When Si5C3SnGe [Cm] is calculated with MACE-MPA-0 (machine-learned potential), the unit cell volume is 294.1 Å³ and the number of atoms in the cell is 20.
When MgZnO2 [P-4m2] is calculated with DFT (PBE), the unit cell volume is 49.02 Å³, the number of atoms in the cell is 4 and the volume per atom is 12.26 Å³.
We ran SevenNet-l3i5 (machine-learned potential) on Nb$_{6}$NiAu [Pm$\bar{3}$, #200] and found that its unit cell volume (8 atoms) is 139.3 Å³.
When Sc$_{2}$Ir$_{6}$C [Fm$\bar{3}$m, #225] is calculated with DFT (r2SCAN), the cell volume V is 508.7 Å³ and the number of atoms in the cell is 36.
We ran DFT (PBEsol) on Nb3Si4C7 [R3m] and found that its unit cell volume (hexagonal axes) is 498.0 Å³, its number of atoms in the cell is 42 and its volume per atom is 11.86 Å³.
We ran DFT (PBEsol) on Ta$_{2}$WCrP$_{4}$ [P3m1, #156] and found that its unit cell volume (8 atoms) is 114.4 Å³.
We ran r2SCAN+rVV10 on HfRu$_{2}$Ir$_{2}$Ga$_{3}$ [R3m, #160] and found that its volume of the unit cell (hexagonal axes, 24 atoms) is 343.7 Å³.
When Pb5CdSeTe5 [P3m1] is calculated with PET-OMAD-S (machine-learned potential), the volume of the unit cell (12 atoms) is 376.9 Å³.
We ran DFT (PBEsol) on In$_{4}$GaN$_{5}$ [I$\bar{4}$, #82] and found that its unit-cell volume is 291.5 Å³, its number of atoms in the cell is 20 and its volume per atom is 14.57 Å³.
We ran r2SCAN+U on LiMnFeO$_{4}$ [Imma, #74] and found that its volume of the unit cell is 283.1 Å³, its number of atoms in the cell is 28 and its volume per atom is 10.11 Å³.
When PdSi [Pm-3m] is calculated with DFT (LDA), the cell volume (Z = 1) is 27.22 Å³.
When CsTlRuBr$_{6}$ [P4$_{2}$/mmc, #131] is calculated with PET-OMat-S (machine-learned potential), the volume of the conventional unit cell is 614.5 Å³ and the number of formula units Z is 2.
When CaY$_{2}$NiO$_{5}$ [P2$_{1}$/c, #14] is calculated with r2SCAN+U, the volume of the conventional unit cell is 459.7 Å³ and the number of formula units Z is 4.
We ran BEEF-vdW on stannite-type Cu$_{2}$HgGeTe$_{4}$ and found that its unit cell volume is 488.4 Å³, its number of formula units Z is 2 and its volume per atom is 30.52 Å³.
When HfSnVTe6 [P3m1] is calculated with PBE+D3(BJ), the unit cell volume is 250.6 Å³ and the number of atoms in the cell is 9.
When 2H-tungsten(IV) selenide is calculated with PBE+D3(BJ), the volume of the unit cell is 119.2 Å³, the number of formula units Z is 2 and the volume per atom is 19.87 Å³.
When ZnTa2O6 [C2/m] is calculated with DFT (r2SCAN), the unit cell volume (Z = 2) is 221.0 Å³.
When Ca$_{2}$Mg$_{2}$AsS$_{2}$Cl [Imm2, #44] is calculated with DFT (r2SCAN), the volume of the unit cell is 349.5 Å³ and the number of formula units Z is 2.
When W$_{2}$GeSi$_{3}$ [P4/mmm, #123] is calculated with PET-OMAD-S (machine-learned potential), the volume of the conventional unit cell (12 atoms) is 165.1 Å³.
We ran DFT (PBEsol) on magnesium metastannate (MgSnO$_{3}$) [Amm2, #38] and found that its cell volume (10 atoms) is 167.5 Å³.
When Zr$_{3}$GeO$_{8}$ [Immm, #71] is calculated with PET-MAD-S 1.6 (machine-learned potential), the conventional cell volume is 286.5 Å³ and the number of atoms in the cell is 24.
We ran r2SCAN+rVV10 on Ba$_{3}$Ga$_{2}$Sb$_{4}$ [C2/m, #12] and found that its volume of the unit cell is 618.3 Å³ and its number of atoms in the cell is 18.
We ran DFT (r2SCAN) on Y$_{2}$Ni$_{4}$CuAs$_{3}$ [P$\bar{4}$m2, #115] and found that its volume of the unit cell (Z = 1) is 153.6 Å³ and its volume per atom is 15.36 Å³.
When PtGaSi$_{2}$ [P$\bar{1}$, #2] is calculated with DFT (r2SCAN), the volume of the conventional unit cell (Z = 6) is 415.7 Å³.